Computed values

Task: estimate the r²SCAN+U+rVV10 result for hexagonal CsMnI3 in P6_3/mmc.
Answer: energy lowering from the trial's own spin structure to the most stable one found, whether collinear or non-collinear 0.0 meV per magnetic atom, energy lowering due to spin noncollinearity with the structure frozen 0.0 meV per magnetic atom, E(lowest collinear) − E(noncollinear) 0.0 meV per magnetic atom, energy lowering from the most stable planar or collinear to a non-coplanar spin structure 0.0 meV per magnetic atom, EFM − E_min (minimum over collinear and non-collinear orders) 23 meV per magnetic atom and net magnetization after relaxing the spin orientations 0.00 T